Calculated properties

La$_{2}$YBi$_{3}$ in I4/mmm, no. 139 / r²SCAN+rVV10 / E$_{hull}$: 22 meV per atom / atomization energy per atom: 4.64 eV atom⁻¹ / total density of states (TDOS) at E$_{F}$: 0.10 per eV per atom / bare Sommerfeld coefficient: 1.38 mJ/(mol K²) / crystallographic density D$_{x}$: 7.92 g cm⁻³ / energy of formation including the spin-orbit interaction: -1.218 eV atom⁻¹
LaRhPb in P$\bar{6}$2m, no. 189 / r²SCAN / E$_{hull}$: 0.0 meV per atom / atomization energy per atom: 4.83 eV atom⁻¹ / total density of states (TDOS) at E$_{F}$: 0.95 per eV per atom / bare Sommerfeld coefficient: 6.75 mJ/(mol K²) / crystallographic density D$_{x}$: 10.35 g cm⁻³ / energy of formation including the spin-orbit interaction: -0.778 eV atom⁻¹
CuPtO$_{3}$ in Cmmm, no. 65 / r²SCAN / E$_{hull}$: 2 meV per atom / atomization energy per atom: 4.30 eV atom⁻¹ / total density of states (TDOS) at E$_{F}$: 0.06 per eV per atom / bare Sommerfeld coefficient: 0.65 mJ/(mol K²) / crystallographic density D$_{x}$: 9.45 g cm⁻³ / energy of formation including the spin-orbit interaction: -0.698 eV atom⁻¹
amorphous silver-arsenic-selenium-sulfur (21 at.% Ag, 34 at.% As, 23 at.% Se and 22 at.% S) / r²SCAN+rVV10 (remark: a learned potential made the glass) / vibrational contribution to the entropy at room temperature: 4.88 k_B per atom / zero-point vibrational energy (ZPVE): 27.6 meV per atom